Computed values

TaRu3Ge2 (P4/mmm) (-1.6% uniaxial strain along [001]) was studied in r2SCAN (remark: without LO-TO splitting), where its top zone-centre optical mode equals 261 cm-1.